First-principles data

r²SCAN with HSE06 band edges run on Pb/HfO2 gate stack (remark: a learned potential made the glass; doubtful) finished: barrier height Φ_Bp = 3.75 eV